Computed values

formula  symmetry  case  method  remark  result  expt.
palladium selenite  C2/m  substitutional N on the O site (N_{O}), Wyckoff site 4i, x = 0.11, y = 0, z = 0.87  r2SCAN+rVV10 with HSE06 band edges  -  charge-state transition level (0/1-) referenced to the VBM 1.79 eV; charge-state transition level (0/1-) under the CBM 0.40 eV  -
orthorhombic iron diselenide  -  -  rVV10  -  bulk modulus K 110 GPa  bulk modulus = 114.1 GPa (marcasite type (ferroselite), single crystal, 298 K, third-order Birch-Murnaghan fit, pressure derivative fixed at 4.6, X-ray diffraction under pressure)
Ba4Ir3O10  P21/c  -  DFT (r2SCAN)  -  phonon contribution to the Helmholtz free energy (T = 50 K) 53 meV atom⁻¹; phonon contribution to the Helmholtz free energy (T = 100 K) 50 meV atom⁻¹; phonon contribution to the Helmholtz free energy (T = 200 K) 35 meV atom⁻¹; phonon contribution to the Helmholtz free energy (T = 298 K) 13 meV atom⁻¹; phonon contribution to the Helmholtz free energy (T = 600 K) -95 meV atom⁻¹; phonon contribution to the Helmholtz free energy (T = 1000 K) -295 meV atom⁻¹  -
CsTiPSe5  P-1  -  r2SCAN+rVV10  -  convex hull distance ΔE_hull 0.0 meV atom⁻¹; cohesive energy 3.76 eV per atom; density 4.32 g cm⁻³  -
MgLi2SiS4  I-42m  -  DFT-PBEsol  without LO-TO splitting  top zone-centre optical mode 526 cm⁻¹  -
1L-ZrSeS/1L-HfS2  -  -  HSE06 with r2SCAN's spin-orbit shift  -  calculated band gap of HfS2 2.01 eV; calculated band gap of ZrSeS 1.38 eV  -
Na2Y2UTe6  C2/m  -  r2SCAN+rVV10  -  convex hull distance ΔE_hull 45 meV atom⁻¹; cohesive energy 4.29 eV per atom; density 5.51 g cm⁻³; spin-orbit-corrected formation energy per atom -1.382 eV per atom  -
K2PtNp3O12  R-3m  -  r2SCAN shifted to the HSE06 gap  -  calculated E_onset − E_g 0.40 eV; direct absorption edge (α = 10 μm⁻¹) 3.57 eV; direct-transition absorption coefficient α(589 nm) 0.00 per μm; η_max of an ideal 0.5 μm thick solar cell (direct transitions only) 4.5 %  -
monoclinic zirconia  -  Ge-C pair (Ge_{Zr}–C_{O})  DFT (r2SCAN)  the host may rearrange around C_O–Ge_Zr(+6); C_O–Ge_Zr(+6) may not be converged; C_O(+6) may not be converged  binding energy of the complex (positive if bound) for C_{O} (q = +6) + Ge_{Zr} (q = 0) → (C_{O}-Ge_{Zr}) (q = +6) 0.86 eV  -
Fe4Ge3F24  R-3  -  r2SCAN+U+rVV10  -  formation enthalpy -2.60 eV per atom  -
Li4V3(CO3)6  P-1  -  r2SCAN+U  -  current spin polarization 100 %  -
In6GaAlN8  Pm  neutral vacant N site (Va_{N}) (site 1 of 8), 32-atom cell, chemical potentials of the pure elements  hybrid DFT (HSE06)  doubtful: it includes the strain energy of another functional's geometry  formation enthalpy 2.51 eV  -
NiPtSb  P21/m  -  DFT (r2SCAN)  -  formation enthalpy -0.23 eV per atom  -
Ba2Mn2Bi2O  P63/mmc  -  r2SCAN+SOC  -  magnetic anisotropy constant K 0.75 MJ/m³; MCA energy 0.46 meV per magnetic atom  -
Mg3SnTe4  P2/c  -  r2SCAN+SOC  -  energy separation of the spin-split valence bands 0.00 meV; valence-band spin-splitting coefficient α 0.00 eV Å; SOC-induced conduction-band spin splitting 0.00 meV; SOC-induced spin-splitting parameter α (conduction band) 0.00 eV Å  -
CaIn4SnS8  R3m  -  r2SCAN+rVV10  -  reflectance at 450 nm 29 %; reflectance at 550 nm 23 %; reflectance at 633 nm 22 %; reflectance at 650 nm 21 %  -
LuTaS4  C2/c  -  PET-MAD-S 1.6 (machine-learned potential)  -  V/N 21.0 Å³ per atom  -
Ti2CoIr2AgAl2  P-4m2  193Ir nuclear gamma resonance (NGR) spectrum  DFT (r2SCAN)  -  average isomer shift relative to Ir metal 1.17 mm/s  -
Zr5Co19P12  P-62m  -  DFT (r2SCAN)  -  4d-projected electron count per Zr site in the occupied bands 3.2; zirconium 4d band centre (filled states only, Fermi level at zero) -3.15 eV; 3d-projected electron count per Co site in the occupied bands 7.9; cobalt 3d band centre (filled states only, Fermi level at zero) -2.36 eV; 3p-projected electron count per P site in the occupied bands 3.7; phosphorus 3p band centre (filled states only, Fermi level at zero) -5.57 eV  -
SrCaBiAmO6  P-1  -  DFT (r2SCAN)  -  calculated electronic band gap 1.03 eV  -
(150)-oriented TaW2B surface  Cmcm  -  DFT-PBEsol  -  surface energy 3.93 J/m2  -
CsSrHF2  P4/mmm  -  DFT (r2SCAN)  -  convex hull distance ΔE_hull 40 meV atom⁻¹; cohesive energy 3.92 eV per atom; density 3.94 g cm⁻³  -
Pb3Sn2HgSe6  P-1  Sb substituting for Pb (site 2 of 2), 1 in 9  DFT-PBEsol  -  mean density of states in a window of roughly ±0.4 eV centred on E_F 0.192 states/eV per atom  -
Ba2FeInO5  Cmc21  -  r2SCAN+U  -  upper limit of the phonon spectrum 678 cm⁻¹; highest Γ-point LO phonon wavenumber 678 cm⁻¹; average phonon wavenumber 269 cm⁻¹; first-moment Debye temperature 516 K; width of the widest forbidden frequency range between phonon bands 22 cm⁻¹; ZPVE 50.1 meV atom⁻¹  -
In2Ga2SSe3  Pm  (001) biaxial strain, ε = -3.6%  vdW-DF-C09  -  hole eff. mass (directional harmonic avg.) 0.369 m_e  -
Cu2ZnGeTe4  I-42m  -  r2SCAN+rVV10  -  electronic density of states N(E_F) with SO coupling 0.04 per eV per atom  -
barium azide  P21/m  -  PBEsol+SOC  -  calculated electronic band gap 3.90 eV  -
zinc-blende indium arsenide  F-43m  -  DFT (r2SCAN)  -  W_adh with Mg(0001) (DFT, r²SCAN) 0.84 J/m2; interfacial energy with Mg(0001) (r2SCAN) 0.35 J/m2; wetting ratio with the magnesium (0001) surface calculated using the r²SCAN meta-GGA 0.684  -
Al2MoO6  P42/mnm  Al on the Mo site (Al_{Mo})  r2SCAN with HSE06 band edges  further charges may be stable  number of unpaired electrons (q = -1) 0.00; number of unpaired electrons (q = -2) 1; number of unpaired electrons (q = -3) 0.00  -
europium(II) borohydride  Pbcn  -  r2SCAN shifted to the HSE06 gap  -  index of refraction along a at a wavelength of 589 nm 1.72; n (E ∥ b, λ = 589 nm) 1.75; n_c(589 nm) 1.75  -
(10-11)-oriented ilmenite silver bismuthate surface  -  Ag termination above O and, on the other side, O termination above Bi  DFT (r2SCAN)  -  surface energy averaged over both terminations 0.73 J/m2; average isotropic surface stress (positive = tensile) 0.4 N/m  -
CaSi2B2O8  P-1  -  DFT (r2SCAN)  -  avg. Bader charge (Ca) 1.66 e; avg. Bader charge (Si) 3.33 e; avg. Bader charge (B) 2.43 e; avg. Bader charge (O) -1.65 e  -